Calculated properties

1. Ru5Cu2Ni (space group R-3m): BEEF-vdW density of states within about 0.2 eV of the Fermi level 1.146 states/eV per atom, spin polarisation near the Fermi level 10.85 %, largest spin moment on one atom 0.896 μB